Calculated properties

r²SCAN run on Li3VO4 (space group I-43m) finished: Hill-averaged Poisson ratio = 0.207, aggregate compressional wave velocity VP = 7.662 km s⁻¹, transverse sound velocity vt of the polycrystalline aggregate = 4.657 km s⁻¹, θD from elastic constants = 755.6 K
HSE06 run on monoclinic indium gallium aluminum arsenide In3Ga2Al3As8 (space group Cm), Sn_Al center (site 1 of 3), 1 out of 9 (remark: doubtful: it includes the strain energy of another functional's geometry) finished: energy of substitution = 2.11 eV
r²SCAN run on tetragonal Zr-Ru-Au compound ZrRuAu2 (space group P4/mmm) finished: real part of the dielectric function at 633 nm = 17, imaginary part of the dielectric function at 633 nm = 51
r²SCAN run on tetragonal Zn2AuCuMg2Sc2 (space group P-4m2) finished: second-order elastic constant C11 = 157 GPa, second-order elastic constant C12 = 25.6 GPa, second-order elastic constant C13 = 71.1 GPa, second-order elastic constant C33 = 114 GPa, second-order elastic constant C44 = 66.5 GPa, second-order elastic constant C66 = 23.3 GPa
r2SCAN+U run on knorringite (Cr2Mg3Si3O12) finished: calculated density = 3.85 g/cm^3, energy relative to competing phases = 49 meV atom⁻¹; vs experiment: density = 3.852 g/cm³ (knorringite, 298 K)
r²SCAN run on rhombohedral Mg-Au-Ga compound Mg4AuGa (space group R-3m) finished: EFG Vzz (Ga) = 1.86 ×10²¹ V/m², (Vxx − Vyy)/Vzz at the Ga site = 0.00, abs(CQ) for Ga = 7.70 MHz, position of the highest-frequency peak in the gallium NQR spectrum = 3.85 MHz
r²SCAN run on Eu2Pt3CuSi4 (space group P-4m2) finished: n(Cu 3d) per atom summed over filled states = 9.7, EF-referenced center of mass of the occupied Cu 3d partial DOS = -3.38 eV, n(Si 3p) per atom summed over filled states = 2.8, EF-referenced center of mass of the occupied Si 3p partial DOS = -3.75 eV
r²SCAN run on orthorhombic CN (space group Pnnm), under biaxial strain of +1% in the (010) plane finished: computed Eg^dir = 4.671 eV